Computed values

formula  space group  method  remark  result
BaCa2Sb2  P-3m1  HSE06 + spin-orbit coupling  -  undoped Seebeck coefficient (900 K) -555 μV/K
orthorhombic CoHfAs  #62  HSE06 + spin-orbit coupling  -  undoped Seebeck coefficient (300 K) -39 μV/K; undoped Seebeck coefficient (600 K) -47 μV/K; undoped Seebeck coefficient (900 K) -49 μV/K
monoclinic La3Ge3Cl2  #12  HSE06 + spin-orbit coupling  -  undoped Seebeck coefficient (best conducting, 300 K) -12 μV/K; undoped Seebeck coefficient (best conducting, 600 K) -21 μV/K; undoped Seebeck coefficient (best conducting, 900 K) -31 μV/K; undoped Seebeck coefficient (second, 300 K) 8 μV/K; undoped Seebeck coefficient (second, 600 K) 5 μV/K; undoped Seebeck coefficient (second, 900 K) -9 μV/K
rhombohedral InGeSe  #166  r2SCAN + spin-orbit coupling  The undoped crystal's own electrons and holes change the coefficient by 10 μV/K or more up to 10¹⁸ per cm³ at 600 K and up to 10¹⁹ at 900 K, and the second set's often at heavier doping and lower temperature too. Those values hang on the gap, and on giving electrons and holes the same relaxation time. r2SCAN usually makes a gap too narrow. HSE06 gives these bands a gap of 0.71 eV  undoped Seebeck coefficient (300 K) -311 μV/K; undoped Seebeck coefficient (600 K) -169 μV/K; undoped Seebeck coefficient (900 K) -119 μV/K
tetragonal In2AgSbTe2  #119  HSE06 + spin-orbit coupling  -  undoped Seebeck coefficient (a, 300 K) -373 μV/K; undoped Seebeck coefficient (a, 600 K) -190 μV/K; undoped Seebeck coefficient (a, 900 K) -130 μV/K; undoped Seebeck coefficient (c, 600 K) -192 μV/K; undoped Seebeck coefficient (c, 900 K) -137 μV/K
WN2  Fd-3m  HSE06 + spin-orbit coupling  -  undoped Seebeck coefficient (900 K) -188 μV/K
monoclinic SnBa3P3  #14  r2SCAN + spin-orbit coupling  The undoped crystal's own electrons and holes change the coefficient by 10 μV/K or more up to 10¹⁸ per cm³ at 900 K, and the second set's often at heavier doping and lower temperature too. Those values hang on the gap, and on giving electrons and holes the same relaxation time. r2SCAN usually makes a gap too narrow. HSE06 gives these bands a gap of 1.37 eV  undoped Seebeck coefficient (best conducting, 600 K) 374 μV/K; undoped Seebeck coefficient (best conducting, 900 K) 310 μV/K; undoped Seebeck coefficient (second, 600 K) 416 μV/K; undoped Seebeck coefficient (second, 900 K) 320 μV/K; undoped Seebeck coefficient (third, 600 K) -355 μV/K; undoped Seebeck coefficient (third, 900 K) -315 μV/K
TiNiGe  Pnma  r2SCAN + spin-orbit coupling  The undoped crystal's own electrons and holes change the coefficient by 10 μV/K or more up to 10²¹ per cm³ at 300 K, up to 10²¹ at 600 K and up to 10²¹ at 900 K, and the second set's often at heavier doping and lower temperature too. Those values, of which some even have their sign reversed, hang on the overlap, and on giving electrons and holes the same relaxation time. HSE06 gives these bands no gap  undoped Seebeck coefficient (c, 300 K) -58 μV/K; undoped Seebeck coefficient (c, 600 K) -70 μV/K; undoped Seebeck coefficient (c, 900 K) -73 μV/K